DFT results

With DFT (r2SCAN), we obtain for ZrSn2 (Fddd) a conventional cell volume (Z = 8) of 547.2 Å³ and a volume per atom of 22.80 Å³.